[r2SCAN meta-GGA] trigonal Ba3HfSn2O9(10-10) slab (#164), outermost layer half a layer of O, subsurface BaSnO, 2 O and BaHfO: surface energy = 1.40 J/m²
[r²SCAN+U] trigonal Mg2VO3(10-10) slab (#164), outermost layer MgO, subsurface VO: surface energy = 2.27 J/m²
[r2SCAN meta-GGA] tetragonal Ru4Be3Si(1 0 2) slab (#123): surface energy = 2.73 J/m²
[r²SCAN+rVV10] orthorhombic BaIrAl3(1 0 0) slab (#74): surface energy = 1.26 J/m²
[HSE06 hybrid DFT] tetragonal Ti4Mo(1 1 0) slab (#87), 10.1 Å film (remark: doubtful: it includes the strain energy of another functional's geometry): surface energy = 1.74 J/m²
[r2SCAN meta-GGA] EuFe2P2 (I4/mmm), (101) surface, 3.5 Å film: surface energy = 1.20 J/m²
[r2SCAN meta-GGA] tetragonal ThZrSb(1 1 1) slab (#129): surface energy = 1.31 J/m²
[r2SCAN meta-GGA] monoclinic TmNi3Zn9(0 2 1) slab (#12), no spin: surface energy = 1.36 J/m²
[r2SCAN meta-GGA] hexagonal diiron silicide(10-10) slab (#189), outermost layer Fe, subsurface Si, Fe and Fe2Si: surface energy = 2.25 J/m²
[r2SCAN meta-GGA] Ag2ZnGeSe2S2 (Pmn21), (230) surface (remark: perhaps lowered by a distortion): surface energy = 0.26 J/m²
[MACE-MPA-0 (machine-learned potential)] monoclinic Cr2Rh5(0 0 1) slab (#15), 16.9 Å film: surface energy = 2.48 J/m²
[r²SCAN+rVV10] hexagonal KTaSe3(11-20) slab (#194): surface energy = 0.27 J/m²
[PET-OMat-S (machine-learned potential)] MnFe3PtPd (Pmm2), (110) surface, 8.5 Å film: surface energy = 1.88 J/m²
[r2SCAN meta-GGA] Sc2PdCu (P4/mmm), (100) surface, ending in half a plane of Sc over PdCu: surface energy = 1.80 J/m²
[r²SCAN+rVV10] Cd2Zn2TeSe3 (C2), (30-1) surface, ending in Cd2Zn2TeSe3 over Cd2Zn2TeSe3: surface energy = 0.47 J/m²
[r2SCAN meta-GGA] tetragonal Nb3W2Mo(1 1 0) slab (#99), 9.0 Å film: surface energy = 2.79 J/m²
[r2SCAN meta-GGA] orthorhombic Ta2MoTcNi2B4(0 1 0) slab (#25), no spin: surface energy = 3.17 J/m²
[r²SCAN+rVV10] orthorhombic Al4Sb2Te3(1 5 2) slab (#44): surface energy = 0.63 J/m²
[r2SCAN meta-GGA] Y3Cu4Sn4 (Immm), (011) surface, ending in YCu over Sn: surface energy = 1.02 J/m²
[r2SCAN meta-GGA] monoclinic Ca2ZrSi4O12(0 1 0) slab (#11), outermost layer half a layer of CaZr, subsurface 2 O: surface energy = 1.58 J/m²
[r²SCAN+rVV10] orthorhombic Mg2CdZn2Se5(1 5 2) slab (#44): surface energy = 0.56 J/m²
[r2SCAN meta-GGA] tetragonal Ba5Si3(1 0 0) slab (#130), outermost layer Ba, subsurface Ba and Si: surface energy = 0.58 J/m²
[r2SCAN meta-GGA] SrNiH3 (P63/mmc), (20-21) surface, no spin: surface energy = 0.85 J/m²
[r2SCAN meta-GGA] orthorhombic Zr34Mo2O37(0 3 1) slab (#38): surface energy = 1.55 J/m²
[TM] tetragonal Ca4Mg(1 1 0) slab (#87), 6.8 Å film (remark: doubtful: it includes the strain energy of another functional's geometry): surface energy = 0.61 J/m²
[r²SCAN+rVV10] BiSb3S6 (P21/m), (10-3) surface: surface energy = 0.33 J/m²
[r2SCAN meta-GGA] half-Heusler MgCuSb(3 3 1) slab: surface energy = 0.94 J/m²
[r2SCAN meta-GGA] SmCo2P2 (I4/mmm), (105) surface: surface energy = 1.39 J/m²
[r2SCAN meta-GGA] ScV2Ga4 (I4/mmm), (100) surface, ending in 2 Ga over ScV2: surface energy = 1.84 J/m²
[r2SCAN meta-GGA] Pb3SnS4 (C2/m), (010) surface, 8.3 Å film: surface energy = 0.22 J/m²
[r2SCAN meta-GGA] tetragonal NaLa(O2)2(0 0 1) slab (#141): surface energy = 0.31 J/m²
[r2SCAN meta-GGA] tetragonal U2O2Te(1 0 1) slab (#139), outermost layer half a layer of Te, subsurface O: surface energy = 0.81 J/m²